DFT results

According to r2SCAN meta-GGA, cubic FeCo (No. 227) has a unit cell volume (Z = 8) of 181.6 Å³.
At the DFT (PBE) level, monoclinic HfTiVMoO8 (No. 3) shows a unit cell volume (12 atoms) of 149.7 Å³.
At the DFT (PBEsol) level, orthorhombic ScPtAl (No. 62) shows a unit cell volume of 206.2 Å³ and a number of formula units Z of 4.
At the r2SCAN meta-GGA level, tetragonal Sr2AlRuO6 (No. 139) shows a unit cell volume (40 atoms) of 456.4 Å³.